Q: What does GGA-PBEsol give for monoclinic HfTiGe2O8 (Pm)?
A: The unit-cell volume is 204.6 Å³ and the number of formula units Z is 1.

Q: What does r2SCAN+rVV10 give for monoclinic HfFe3Ag2As4 (Pm)?
A: The unit cell volume is 1321 Å³ and the number of atoms in the cell is 80.